First-principles data

We ran DFT (r2SCAN) on TlPu₂F₇ in No. 65 and found that its energy above hull is 108 meV/atom, its cohesive energy is 5.09 eV/atom, its density is 6.92 g/cm³ and its formation energy with spin-orbit coupling is -3.577 eV/atom.
When KNaCdO2 in C2/c is calculated with DFT (r2SCAN), the energy above hull is 1 meV/atom, the cohesive energy is 3.06 eV/atom and the density is 4.00 g/cm³.
In the lab, BeTe (F-43m) shows a cohesive energy of 661 kJ/mol (heats of formation). In the lab, BeTe (zincblende, F-43m) shows a density of 5.09 g/cm³ (calculated density). We ran r²SCAN+rVV10 on BeTe in R-3m and found that its energy above hull is 127 meV/atom, its cohesive energy is 3.53 eV/atom, its density is 4.45 g/cm³ and its formation energy with spin-orbit coupling is -0.323 eV/atom.
We ran r²SCAN+rVV10 on SrAgScTe₃ in No. 62 and found that its energy above hull is 0.0 meV/atom, its cohesive energy is 4.12 eV/atom, its density is 5.94 g/cm³ and its formation energy with spin-orbit coupling is -1.309 eV/atom.
When ZnSn2F6 in C2/m is calculated with r²SCAN+rVV10, the energy above hull is 104 meV/atom, the cohesive energy is 3.95 eV/atom, the density is 5.37 g/cm³ and the formation energy with spin-orbit coupling is -2.391 eV/atom.
When KInSnCl4 in I4mm is calculated with r²SCAN+rVV10, the energy above hull is 145 meV/atom, the cohesive energy is 3.13 eV/atom, the density is 2.94 g/cm³ and the formation energy with spin-orbit coupling is -1.366 eV/atom.
When Na₂RaU₂O₇ in No. 139 is calculated with r²SCAN+U, the energy above hull is 3 meV/atom and the density is 7.42 g/cm³.
When C₇H₆F₂ in No. 14 is calculated with r²SCAN+rVV10, the energy above hull is 193 meV/atom, the cohesive energy is 4.99 eV/atom and the density is 1.51 g/cm³.